Crystal; Space group; Method; Result
CaBiSc2O6; R3; r²SCAN; "average Bader charge of Ca 1.60 e; average Bader charge of Bi 2.12 e; average Bader charge of Sc 2.10 e; average Bader charge of O -1.32 e"
FeCoNi2; I4/mmm; r²SCAN; "reflectance dip wavelength 440 nm; reflectance at the dip minimum 61 %"